Computed values

Calculations on OsPm₂LiO₆ (P2₁/c, No. 14) with r2SCAN yield an effective mass of holes at 6° to the ab-plane normal of 2.2 mₑ, a mh* along b of 3.3 mₑ and a hole effective mass at 6 degrees from the crystallographic a direction of 4.1 mₑ. Calculations on CrCmPoO6 (P-31c) with r2SCAN yield an effective mass of holes in the a–b plane of 2.1 mₑ and a hole effective mass along the c axis of 2.2 mₑ. With r2SCAN+rVV10, we obtain for C₂₂H₃₀N₂O₁₂ (P1̄, No. 2) a hole mass 11° off [11̄1̄] of 19 mₑ. Calculations on C₄H₃FN₂O₂ (P2₁/c, No. 14) with r2SCAN+rVV10 yield a mh* along b of 6.3 mₑ, an effective mass of holes at 16° to the c-axis of 22 mₑ and a hole effective mass at 16° from the a* axis of 30 mₑ. Calculations on Rb2Tl2ZnF6 (C2/m) with r2SCAN yield a mh* along b of 2.0 mₑ, a hole mass 17° off [101] of 2.3 mₑ and a hole mass 12° off [101̄] of 19 mₑ. With r2SCAN+rVV10, we obtain for Ga₂BiTe₄ (I4/m, No. 87) an effective mass of holes in the a–b plane of 0.38 mₑ and a hole effective mass along the c axis of 2.0 mₑ. Calculations on GdS₂ (P2₁/c, No. 14) with r2SCAN yield a hole effective mass along the c axis of 0.22 mₑ, a mh* along b of 0.40 mₑ and a hole effective mass along the a axis of 8.7 mₑ. With r2SCAN+rVV10, we obtain for KNF₅ (C2/m, No. 12) a hole effective mass along the a axis of 8.3 mₑ and a mh* along b of 35 mₑ.